First-principles data

Na₃GdI₆ (No. 5)
functional: r²SCAN+rVV10
convex hull distance ΔE_hull: 8 meV per atom
cohesive energy: 3.15 eV/atom
calculated density: 4.35 g cm⁻³
DFT+SOC formation energy: -1.497 eV/atom